Computed values

orthorhombic ThPd (Pnma, #62) was studied in r2SCAN, where its unscreened free-carrier plasma energy ħω_p equals 3.57 eV, its smallest eigenvalue of the unscreened plasma frequency tensor equals 3.24 eV, its lowest plasmon excitation energy equals 12.50 eV, its Q_LSP (−ε′/ε″) at 633 nm equals 0.46, its solar absorptance of an opaque sample equals 38 % and its VLT (10 nm film) equals 28 %.
Within r2SCAN, hexagonal Zr7Bi2 (P-62m, #189) is found to have an unscreened free-carrier plasma energy ħω_p of 1.93 eV, a smallest eigenvalue of the unscreened plasma frequency tensor of 1.78 eV, a lowest plasmon excitation energy of 16.55 eV, a Q_LSP (−ε′/ε″) at 633 nm of 0.06, a solar absorptance of an opaque sample of 42 % and a VLT (10 nm film) of 23 %.
BaCa2Mg2 (P4/mbm) was studied in r2SCAN, where its unscreened free-carrier plasma energy ħω_p equals 3.07 eV, its smallest eigenvalue of the unscreened plasma frequency tensor equals 2.87 eV, its lowest plasmon excitation energy equals 8.89 eV, its Q_LSP (−ε′/ε″) at 633 nm equals 0.71, its solar absorptance of an opaque sample equals 35 % and its VLT (10 nm film) equals 46 %.
tetragonal Hf4GaGe7 (I-4m2, #119) was studied in r2SCAN, where its unscreened free-carrier plasma energy ħω_p equals 3.03 eV, its smallest eigenvalue of the unscreened plasma frequency tensor equals 1.95 eV, its lowest plasmon excitation energy equals 18.21 eV, its solar absorptance of an opaque sample equals 42 %, its VLT (10 nm film) equals 15 % and its hyperbolic spectral bandwidth Δ(ħω) equals 0.00 eV.
tetragonal ScRh5Zn4 (P4/mmm, #123) was studied in r2SCAN, where its unscreened free-carrier plasma energy ħω_p equals 5.74 eV, its smallest eigenvalue of the unscreened plasma frequency tensor equals 5.03 eV, its lowest plasmon excitation energy equals 12.67 eV, its Q_LSP (−ε′/ε″) at 633 nm equals 0.12, its solar absorptance of an opaque sample equals 39 % and its VLT (10 nm film) equals 30 %.
Within r2SCAN, tetragonal CaLa2MgCo (P4/mmm, #123) is found to have an unscreened free-carrier plasma energy ħω_p of 3.20 eV, a smallest eigenvalue of the unscreened plasma frequency tensor of 2.88 eV, a lowest plasmon excitation energy of 10.78 eV, a Q_LSP (−ε′/ε″) at 633 nm of 0.34, a solar absorptance of an opaque sample of 40 % and a VLT (10 nm film) of 31 %.
tetragonal YZr2Rh2 (I4/mmm, #139) was studied in r2SCAN, where its unscreened free-carrier plasma energy ħω_p equals 3.30 eV, its smallest eigenvalue of the unscreened plasma frequency tensor equals 3.17 eV, its lowest plasmon excitation energy equals 12.73 eV, its solar absorptance of an opaque sample equals 48 %, its VLT (10 nm film) equals 28 % and its hyperbolic spectral bandwidth Δ(ħω) equals 0.00 eV.
Within r2SCAN, rhombohedral Ca3Ta3NbN8 (R-3m, #166) is found to have an unscreened free-carrier plasma energy ħω_p of 3.65 eV, a smallest eigenvalue of the unscreened plasma frequency tensor of 2.98 eV, a lowest plasmon excitation energy of 1.43 eV, an above-plasmon transparency window width of 0.35 eV, a solar absorptance of an opaque sample of 61 % and a VLT (10 nm film) of 65 %.
Within r2SCAN, hexagonal Zr2Ni3Si (P63/mmc, #194) is found to have an unscreened free-carrier plasma energy ħω_p of 2.65 eV, a smallest eigenvalue of the unscreened plasma frequency tensor of 2.57 eV, a lowest plasmon excitation energy of 17.50 eV, a solar absorptance of an opaque sample of 40 %, a VLT (10 nm film) of 19 % and a hyperbolic spectral bandwidth Δ(ħω) of 0.00 eV.
orthorhombic Ni3RuSi2 (Pmc21, #26) was studied in r2SCAN, where its unscreened free-carrier plasma energy ħω_p equals 1.76 eV, its smallest eigenvalue of the unscreened plasma frequency tensor equals 1.68 eV, its lowest plasmon excitation energy equals 21.84 eV, its solar absorptance of an opaque sample equals 46 %, its VLT (10 nm film) equals 24 % and its hyperbolic spectral bandwidth Δ(ħω) equals 0.00 eV.
Within r2SCAN, orthorhombic CuAgIn (Pnma, #62) is found to have an unscreened free-carrier plasma energy ħω_p of 7.11 eV, a smallest eigenvalue of the unscreened plasma frequency tensor of 6.43 eV, a lowest plasmon excitation energy of 11.35 eV, a Q_LSP (−ε′/ε″) at 633 nm of 0.78, a solar absorptance of an opaque sample of 25 % and a VLT (10 nm film) of 19 %.
Within r2SCAN, La2RhAuCd4 (Amm2) is found to have an unscreened free-carrier plasma energy ħω_p of 3.27 eV, a smallest eigenvalue of the unscreened plasma frequency tensor of 2.21 eV, a lowest plasmon excitation energy of 9.03 eV, a solar absorptance of an opaque sample of 44 %, a VLT (10 nm film) of 20 % and a hyperbolic spectral bandwidth Δ(ħω) of 0.00 eV.